First-principles data

MACE-MPA-0 (machine-learned potential) run on LaSi2Ge2 (P-3m1) finished: lowest optical-branch frequency at the BZ center (negative for an imaginary mode) = 67.24 cm⁻¹
MACE-MPA-0 (machine-learned potential) run on RuNbSi (F-43m) finished: lowest optical-branch frequency at the BZ center (negative for an imaginary mode) = 233.8 cm⁻¹
PET-MAD-S 1.6 (machine-learned potential) run on L12 ScAl3 (Pm-3m), at 10 GPa finished: lowest optical-branch frequency at the BZ center (negative for an imaginary mode) = 251.3 cm⁻¹
PBEsol run on TiWN (P3m1) finished: lowest optical-branch frequency at the BZ center (negative for an imaginary mode) = 174.8 cm⁻¹
revPBE run on hcp Ag (P63/mmc), +1% uniaxial strain parallel to [1-100] finished: lowest optical-branch frequency at the BZ center (negative for an imaginary mode) = 64.88 cm⁻¹
PBE run on PbCdTi2 (Pmmm), +1.5% biaxial strain in (001), no Poisson relaxation finished: lowest optical-branch frequency at the BZ center (negative for an imaginary mode) = 60.44 cm⁻¹
MEAM (force field) run on omega-phase Ti, ε_biax = -1.5% in the (0001) plane finished: lowest optical-branch frequency at the BZ center (negative for an imaginary mode) = 72.01 cm⁻¹
PBEsol run on BAl2As2Sb (I-4m2) finished: lowest optical-branch frequency at the BZ center (negative for an imaginary mode) = 56.24 cm⁻¹